Computed values

tetragonal ordered Mg0.75Zn0.25S (I-42m, no. 121) / r²SCAN / density 2.54 g cm⁻³ / E_compound − E_competing phases 30 meV/atom / cohesion energy 3.77 eV/atom
PtGa2 on 3C-SiC(110) / r2SCAN with HSE06 band edges (remark: this method failed its lab check) / ΦBn 0.84 eV / ΦBp 1.38 eV
rhombohedral FrIO3 (R3m, no. 160) / r²SCAN / energy above the ground-state hull 0.0 meV/atom / density 6.09 g cm⁻³ / formation energy with SOC -0.971 eV/atom
tetragonal ordered ZrNiCuGa0.5Al0.5 (P-4m2, no. 115) / r²SCAN / bare plasma frequency ωpl 3.38 eV / rms electron group velocity at EF 4.10 ×10⁵ m/s / product of resistivity and mean free path 18.2 ×10⁻¹⁶ Ω m² / smallest intraband plasma frequency 3.37 eV / largest principal value of ωp 3.40 eV / resistivity × MFP along the best axis 18.1 ×10⁻¹⁶ Ω m²
monoclinic Pr3CCl5 (C2/c, no. 15) / r2SCAN+rVV10 / m* of holes at 17° from the normal to (001) 9.2 m_e / effective mass of holes at 17° to the a-axis 11 m_e / hole effective mass along [010] 11 m_e
Sc2TiSnC (P4/mmm) / r²SCAN / incompressibility 116 GPa
monoclinic BaPd2S4 (P2_1/m, no. 11), chlorine substituting for sulfur, Wyckoff 2e, x = 0.8, y = 0.25, z = 0.51 / r2SCAN with HSE06 band edges / ε(+1/0) − Ev 0.74 eV / Ec − ε(+1/0) 1.04 eV / ε(0/−1) − Ev 1.27 eV / Ec − ε(0/−1) 0.51 eV
Fm-3m Pt(111) on I4/mcm Hf2Ge(112) / r2SCAN+rVV10 / work of separation W_sep 5.74 J/m^2 / closest atomic contact across the interface 2.51 Å / ΔΦ (Pt relative to Hf2Ge) 2.50 eV
Sr2PtCu3 (Pmm2) / r²SCAN / imaginary part of the interband dielectric function at 0.5 eV 39 / imaginary part of the interband dielectric function at 0.75 eV 13 / imaginary part of the interband dielectric function at 1 eV 11 / imaginary part of the interband dielectric function at 1.25 eV 12 / imaginary part of the interband dielectric function at 1.5 eV 13 / imaginary part of the interband dielectric function at 2 eV 11
ZrAlGe (Cmcm) / r²SCAN / formation energy -0.6 eV/atom
CuHg2GaTe2SeS (P1) / vdW-DF3-opt1 / volume 27 Å³ per atom
trigonal Ru5Ni2Ge4 (P3m1, no. 156) / MACE-MPA-0 (machine-learned potential) / formation energy -0.1 eV/atom
monoclinic Sc3Co2Si4 (C2/m, no. 12) / r²SCAN / resistivity × MFP, worst axis 36.6 ×10⁻¹⁶ Ω m²
rhombohedral Ga3AlBP5 (R3m, no. 160), uniaxial [11-20] strain of -0.75% / GGA-PBEsol / lowest optical-branch frequency at the BZ center (negative for an imaginary mode) 59.75 cm-1
YMg3Rh8 (R3m) / r²SCAN / bare plasma frequency ωpl 4.69 eV / rms electron group velocity at EF 4.26 ×10⁵ m/s / product of resistivity and mean free path 10.2 ×10⁻¹⁶ Ω m² / smallest intraband plasma frequency 4.48 eV / largest principal value of ωp 4.80 eV / resistivity × MFP along the best axis 9.87 ×10⁻¹⁶ Ω m²
tetragonal BaLa2FeS5 (I4/mcm, no. 140), neutral lanthanum vacancy, 36-atom supercell / GGA-PBEsol (remark: doubtful: it relaxed to a cell whose proportions differ from the given one's by over 8%) / total spin moment ms of the cell 19 μ_B / largest on-site spin moment 3.255 μ_B